Calculated properties

Compound; Symmetry; System; Functional; Result
Mn1 Pd7; No. 65; -; r2SCAN; "elastic constant (C11) 274 GPa; elastic constant (C12) 101 GPa; elastic constant (C13) 146 GPa; elastic constant (C22) 267 GPa; elastic constant (C23) 153 GPa; elastic constant (C33) 219 GPa"
Mn2 Ni1 Zn1; No. 99; -; r2SCAN; "field gradient Vzz (Ni) -1.30 ×10²¹ V/m²; field gradient's asymmetry (Ni) 0.00; quadrupole coupling size (Ni) 5.09 MHz; highest NQR line (Ni) 2.54 MHz; field gradient Vzz (Zn) -1.75 ×10²¹ V/m²; field gradient's asymmetry (Zn) 0.00"
K1 Mn1 O2; No. 11; -; r2SCAN+U; "electrons per atom (filled shells, K 3p) 5.9; band centre from the valence band top (filled shells, K 3p) -12.79 eV; electrons per atom (filled shells, Mn 3d) 5.0; band centre from the valence band top (filled shells, Mn 3d) -3.06 eV; electrons per atom (filled shells, O 2p) 5.1; band centre from the valence band top (filled shells, O 2p) -2.49 eV"
La2FeRu3; R-3m; -; r2SCAN; "unscreened plasma energy of free electrons 3.86 eV; least unscreened plasma energy over polarisations 3.13 eV; lowest plasmon 10.13 eV; plasmonic quality −ε1/ε2 at 633 nm 0.33; sunlight absorbed by an opaque piece 35 %; daylight through a 10 nm film 19 %"
F1 La5 N4; No. 71; -; r2SCAN; "plasma frequency 3.81 eV; rms Fermi velocity 6.22 ×10⁵ m/s; resistivity times mean free path 21.5 ×10⁻¹⁶ Ω m²; lowest plasma frequency 2.99 eV; highest plasma frequency 4.33 eV; resistivity times mean free path along best axis 17.6 ×10⁻¹⁶ Ω m²"
Cl6 Cr1 Fr2 K1; No. 225; -; r2SCAN+U+rVV10; "electron density of states mass 2.9 m_e; effective density of conduction states at 300 K 1.3e+20 per cm³; distance to the next conduction band of its spin 0.04 eV; hole mass 11 m_e; hole density of states mass 12 m_e; effective density of valence states at 300 K 1.1e+21 per cm³"
Cu1 Hf2 In1; No. 139; -; r2SCAN; "absorption of a small sphere in water (400 to 700 nm) 15 μm²/μm³; absorption of a small sphere in water (700 to 1350 nm) 5.9 μm²/μm³"
PdHg(101) grown on P2O5(100); -; -; r2SCAN+rVV10; "shortest distance across 2.49 Å; interface dipole 0.193 eV"
Br3 Ce1 Cl1; No. 74; -; r2SCAN+rVV10; "electron density of states mass 27 m_e; effective density of conduction states at 300 K 3.6e+21 per cm³; distance to the next conduction band 0.00 eV; hole mass 1.5 m_e; hole density of states mass 1.4 m_e; effective density of valence states at 300 K 4.2e+19 per cm³"
O12 Pu1 Ta4; No. 139; -; r2SCAN shifted to the HSE06 gap; "refractive index at long wavelengths 2.14; electronic permittivity 4.59; refractive index at 589 nm 2.22; birefringence at long wavelengths 0.163; birefringence at 589 nm 0.176; Abbe number 20"
Al1 Cu2 Ni1; No. 59; -; r2SCAN; "unscreened plasma energy of free electrons 6.81 eV; least unscreened plasma energy over polarisations 6.07 eV; lowest plasmon 16.44 eV; plasmonic quality −ε1/ε2 at 633 nm 0.71; sunlight absorbed by an opaque piece 31 %; daylight through a 10 nm film 32 %"
In2GeTe; I-42d; holes; HSE06+SOC; "highest power factor over relaxation time (with a coefficient of at least 100 microvolt per K, 300 K) 5.4 ×10¹⁰ W/(m K² s); highest power factor over relaxation time (with a coefficient of at least 100 microvolt per K, 600 K) 20 ×10¹⁰ W/(m K² s)"